Simulation summary

With r2SCAN+rVV10, we obtain for La6SnSb2Te3 (C2/m) a shear modulus μ of 31.3 GPa, a Young's modulus E of 79.4 GPa, a Poisson coefficient of 0.27, a volumetric mass density of 6.32 g cm⁻³, an inverse volume compressibility of 56.9 GPa and an AU of 2.0.
With r2SCAN with spin–orbit coupling, we obtain for TiTa14Cr (#65) a chromium orbital moment m_orb for S ∥ a of -0.127 μ_B and a Cr orbital moment for magnetization along the b axis of -0.126 μ_B.